With r²SCAN+rVV10, we obtain for KCu₂F₆ (space group Ima2, #46) a transport spin polarization for the optimal current direction of 0.0 %, a largest altermagnetic band splitting of 0.00 eV and a mean altermagnetic band splitting of 0.000 eV. Calculations on NbVF6 (space group P-1) with r²SCAN+U yield a transport spin polarization for the optimal current direction of 0.0 %, a largest altermagnetic band splitting of 0.00 eV and a mean altermagnetic band splitting of 0.000 eV. Calculations on SrFe2OS2 (space group Pmmn) with DFT (r2SCAN) yield a transport spin polarization for the optimal current direction of 0.0 %, a largest altermagnetic band splitting of 0.00 eV, a mean altermagnetic band splitting of 0.000 eV and an altermagnetic (AM) stabilisation energy ΔE = min(E_non-AM) − min(EAM) of -8.6 meV per magnetic atom. Calculations on YFe₄Ge₂ (space group P4₂/mnm, #136) with DFT (r2SCAN) yield a transport spin polarization for the optimal current direction of 0.0 %, a largest altermagnetic band splitting of 0.00 eV, a mean altermagnetic band splitting of 0.000 eV and an altermagnetic (AM) stabilisation energy ΔE = min(E_non-AM) − min(EAM) of -52.8 meV per magnetic atom. With DFT (r2SCAN), we obtain for Sr₂CaRuO₆ (space group P2₁/c, #14) a transport spin polarization for the optimal current direction of 0.0 %, a largest altermagnetic band splitting of 0.00 eV, a mean altermagnetic band splitting of 0.000 eV and an altermagnetic (AM) stabilisation energy ΔE = min(E_non-AM) − min(EAM) of -31.9 meV per magnetic atom. With DFT (r2SCAN), we obtain for Sr2MgIrO6 (space group Fm-3m) a transport spin polarization for the optimal current direction of 0.0 %, a largest altermagnetic band splitting of 0.00 eV and a mean altermagnetic band splitting of 0.000 eV. Calculations on VCO3 (space group R-3c) with r²SCAN+U yield a transport spin polarization for the optimal current direction of 0.0 %, a largest altermagnetic band splitting of 0.00 eV, a mean altermagnetic band splitting of 0.000 eV and an altermagnetic (AM) stabilisation energy ΔE = min(E_non-AM) − min(EAM) of -6.3 meV per magnetic atom. With r²SCAN+rVV10, we obtain for MgMn₃Te₄ (space group P4̄m2, #115) a transport spin polarization for the optimal current direction of 0.0 %, a largest altermagnetic band splitting of 0.00 eV and a mean altermagnetic band splitting of 0.000 eV. With r²SCAN+U, we obtain for NiSO₄ (space group Cmcm, #63) a transport spin polarization for the optimal current direction of 0.0 %, a largest altermagnetic band splitting of 0.00 eV, a mean altermagnetic band splitting of 0.000 eV and an altermagnetic (AM) stabilisation energy ΔE = min(E_non-AM) − min(EAM) of -2.4 meV per magnetic atom. With r²SCAN+rVV10, we obtain for BaMn₂Sb₂ (space group I4/mmm, #139) a transport spin polarization for the optimal current direction of 0.0 %, a largest altermagnetic band splitting of 0.00 eV and a mean altermagnetic band splitting of 0.000 eV. With DFT (r2SCAN), we obtain for Fe(OH)2F (space group C2221) a transport spin polarization for the optimal current direction of 0.0 %, a largest altermagnetic band splitting of 0.00 eV, a mean altermagnetic band splitting of 0.000 eV and an altermagnetic (AM) stabilisation energy ΔE = min(E_non-AM) − min(EAM) of -1.5 meV per magnetic atom. With DFT (r2SCAN), we obtain for MnO(OH) (space group Pc, #7) a transport spin polarization for the optimal current direction of 0.0 %, a largest altermagnetic band splitting of 0.00 eV, a mean altermagnetic band splitting of 0.000 eV and an altermagnetic (AM) stabilisation energy ΔE = min(E_non-AM) − min(EAM) of -21.1 meV per magnetic atom.